Computed values

Ge$_{17}$Te$_{2}$ (R$\bar{3}$m) | r2SCAN+rVV10 | mean surface energy of the equilibrium morphology: 0.36 J/m² | Wulff area fraction of the main facet family: 77 % | flatness of the crystal's equilibrium form: 6.04 | particle elongation (Gibbs–Wulff construction): 1 | Wulff shape sphericity Ψ: 0.56 | formation energy of a 5-nanometer particle: 0.142 eV atom⁻¹